Q: What does r2SCAN+U give for nickel chromate (NiCrO₄) [#63] (at 600 kelvin)?
A: The frequency at which the normalised accumulated lattice thermal conductivity reaches 50% is 83 cm⁻¹ and the frequency at which the normalised accumulated lattice thermal conductivity reaches 90% is 194 cm⁻¹.

Q: What does r2SCAN give for Sc3RhO6 [R-3] (at 600 K)?
A: The frequency at which the normalised accumulated lattice thermal conductivity reaches 50% is 84 cm⁻¹ and the frequency at which the normalised accumulated lattice thermal conductivity reaches 90% is 210 cm⁻¹.

Task: estimate the r2SCAN+U result for škáchaite (CaCo(CO₃)₂) (at 600 kelvin).
Answer: frequency at which the normalised accumulated lattice thermal conductivity reaches 50% 81 cm⁻¹ and frequency at which the normalised accumulated lattice thermal conductivity reaches 90% 216 cm⁻¹

Q: What does r2SCAN give for SrAlSiN₃ [#4] (at 300 kelvin)?
A: The frequency at which the normalised accumulated lattice thermal conductivity reaches 50% is 65 cm⁻¹ and the frequency at which the normalised accumulated lattice thermal conductivity reaches 90% is 319 cm⁻¹.

Task: estimate the r2SCAN result for Cu₂BeGeS₄ [#121] (at 600 kelvin).
Answer: frequency at which the normalised accumulated lattice thermal conductivity reaches 50% 44 cm⁻¹ and frequency at which the normalised accumulated lattice thermal conductivity reaches 90% 123 cm⁻¹

Task: estimate the r2SCAN result for Mg₂CdZn₂S₅ [#119] (at 600 kelvin).
Answer: frequency at which the normalised accumulated lattice thermal conductivity reaches 50% 43 cm⁻¹ and frequency at which the normalised accumulated lattice thermal conductivity reaches 90% 133 cm⁻¹

Q: What does r2SCAN give for CuAuGa₂O₄ [#187] (at 600 kelvin)?
A: The frequency at which the normalised accumulated lattice thermal conductivity reaches 50% is 67 cm⁻¹ and the frequency at which the normalised accumulated lattice thermal conductivity reaches 90% is 235 cm⁻¹.

Q: What does r2SCAN give for SrSm₂Al₂O₇ [#139] (at 300 kelvin)?
A: The frequency at which the normalised accumulated lattice thermal conductivity reaches 50% is 80 cm⁻¹ and the frequency at which the normalised accumulated lattice thermal conductivity reaches 90% is 459 cm⁻¹.

Q: What does r2SCAN+rVV10 give for NiP₂S₆ [#5] (at 600 kelvin)?
A: The frequency at which the normalised accumulated lattice thermal conductivity reaches 50% is 52 cm⁻¹ and the frequency at which the normalised accumulated lattice thermal conductivity reaches 90% is 110 cm⁻¹.

Q: What does r2SCAN+rVV10 give for MgSn₂Se₄ [#12] (at 300 kelvin)?
A: The frequency at which the normalised accumulated lattice thermal conductivity reaches 50% is 31 cm⁻¹ and the frequency at which the normalised accumulated lattice thermal conductivity reaches 90% is 103 cm⁻¹.

Task: estimate the r2SCAN result for Ba₃Sn₂ [#96] (at 300 kelvin).
Answer: frequency at which the normalised accumulated lattice thermal conductivity reaches 50% 26 cm⁻¹ and frequency at which the normalised accumulated lattice thermal conductivity reaches 90% 65 cm⁻¹

Task: estimate the r2SCAN result for AlB2-type yttrium diboride (at 600 kelvin).
Answer: frequency at which the normalised accumulated lattice thermal conductivity reaches 50% 142 cm⁻¹ and frequency at which the normalised accumulated lattice thermal conductivity reaches 90% 406 cm⁻¹

Task: estimate the r2SCAN+U result for YFeO₄ [#141] (at 600 kelvin).
Answer: frequency at which the normalised accumulated lattice thermal conductivity reaches 50% 74 cm⁻¹ and frequency at which the normalised accumulated lattice thermal conductivity reaches 90% 192 cm⁻¹

Task: estimate the r2SCAN+rVV10 result for Ca(ClO2)2 [Ccce] (at 300 K).
Answer: frequency at which the normalised accumulated lattice thermal conductivity reaches 50% 70 cm⁻¹ and frequency at which the normalised accumulated lattice thermal conductivity reaches 90% 200 cm⁻¹

Task: estimate the r2SCAN result for r-TiAl₂ (at 300 kelvin).
Answer: frequency at which the normalised accumulated lattice thermal conductivity reaches 50% 168 cm⁻¹ and frequency at which the normalised accumulated lattice thermal conductivity reaches 90% 278 cm⁻¹

Task: estimate the r2SCAN result for chalcopyrite-type zinc silicon phosphide (at 300 kelvin).
Answer: frequency at which the normalised accumulated lattice thermal conductivity reaches 50% 49 cm⁻¹ and frequency at which the normalised accumulated lattice thermal conductivity reaches 90% 107 cm⁻¹

Task: estimate the r2SCAN+U result for vanadium dioxide (VO₂) [#12] (at 300 kelvin).
Answer: frequency at which the normalised accumulated lattice thermal conductivity reaches 50% 106 cm⁻¹ and frequency at which the normalised accumulated lattice thermal conductivity reaches 90% 279 cm⁻¹

Task: estimate the r2SCAN+U result for Ba₃CaMo₂O₉ [#5] (at 600 kelvin).
Answer: frequency at which the normalised accumulated lattice thermal conductivity reaches 50% 59 cm⁻¹ and frequency at which the normalised accumulated lattice thermal conductivity reaches 90% 297 cm⁻¹

Task: estimate the r2SCAN result for delafossite CuGaO2 [R-3m] (at 300 K).
Answer: frequency at which the normalised accumulated lattice thermal conductivity reaches 50% 67 cm⁻¹ and frequency at which the normalised accumulated lattice thermal conductivity reaches 90% 213 cm⁻¹

Task: estimate the r2SCAN+rVV10 result for Al4Sb3As [P-43m] (at 300 K).
Answer: frequency at which the normalised accumulated lattice thermal conductivity reaches 50% 52 cm⁻¹ and frequency at which the normalised accumulated lattice thermal conductivity reaches 90% 97 cm⁻¹

Task: estimate the r2SCAN result for ruthenium diboride (RuB₂) [#59] (at 300 kelvin).
Answer: frequency at which the normalised accumulated lattice thermal conductivity reaches 50% 132 cm⁻¹ and frequency at which the normalised accumulated lattice thermal conductivity reaches 90% 216 cm⁻¹

Q: What does r2SCAN give for LaCuMgS₃ [#11] (at 300 kelvin)?
A: The frequency at which the normalised accumulated lattice thermal conductivity reaches 50% is 43 cm⁻¹ and the frequency at which the normalised accumulated lattice thermal conductivity reaches 90% is 142 cm⁻¹.

Task: estimate the r2SCAN+U result for Na2Mn3Cl8 [R-3m] (at 300 K).
Answer: frequency at which the normalised accumulated lattice thermal conductivity reaches 50% 41 cm⁻¹ and frequency at which the normalised accumulated lattice thermal conductivity reaches 90% 118 cm⁻¹

Task: estimate the r2SCAN result for Y₄C₇ [#14] (at 600 kelvin).
Answer: frequency at which the normalised accumulated lattice thermal conductivity reaches 50% 65 cm⁻¹ and frequency at which the normalised accumulated lattice thermal conductivity reaches 90% 155 cm⁻¹

Task: estimate the r2SCAN result for InAlO₃ [#148] (at 600 kelvin).
Answer: frequency at which the normalised accumulated lattice thermal conductivity reaches 50% 77 cm⁻¹ and frequency at which the normalised accumulated lattice thermal conductivity reaches 90% 291 cm⁻¹

Q: What does r2SCAN give for Sr2Mg(BO3)2 [C2/m] (at 300 K)?
A: The frequency at which the normalised accumulated lattice thermal conductivity reaches 50% is 74 cm⁻¹ and the frequency at which the normalised accumulated lattice thermal conductivity reaches 90% is 262 cm⁻¹.

Q: What does r2SCAN give for Ba₂ZrTiO₆ [#225] (at 300 kelvin)?
A: The frequency at which the normalised accumulated lattice thermal conductivity reaches 50% is 113 cm⁻¹ and the frequency at which the normalised accumulated lattice thermal conductivity reaches 90% is 276 cm⁻¹.

Task: estimate the r2SCAN result for CrBON [#26] (at 300 kelvin).
Answer: frequency at which the normalised accumulated lattice thermal conductivity reaches 50% 169 cm⁻¹ and frequency at which the normalised accumulated lattice thermal conductivity reaches 90% 390 cm⁻¹

Q: What does r2SCAN give for TiAl3-type Pd3In [I4/mmm] (at 300 K)?
A: The frequency at which the normalised accumulated lattice thermal conductivity reaches 50% is 87 cm⁻¹ and the frequency at which the normalised accumulated lattice thermal conductivity reaches 90% is 148 cm⁻¹.

Task: estimate the r2SCAN result for Ta2O5 [Cmcm] (at 300 K).
Answer: frequency at which the normalised accumulated lattice thermal conductivity reaches 50% 59 cm⁻¹ and frequency at which the normalised accumulated lattice thermal conductivity reaches 90% 271 cm⁻¹

Task: estimate the r2SCAN+rVV10 result for Ba₂CaSe₃ [#164] (at 600 kelvin).
Answer: frequency at which the normalised accumulated lattice thermal conductivity reaches 50% 52 cm⁻¹ and frequency at which the normalised accumulated lattice thermal conductivity reaches 90% 102 cm⁻¹

Q: What does r2SCAN give for TiFeRhGa [F-43m] (at 300 K)?
A: The frequency at which the normalised accumulated lattice thermal conductivity reaches 50% is 114 cm⁻¹ and the frequency at which the normalised accumulated lattice thermal conductivity reaches 90% is 219 cm⁻¹.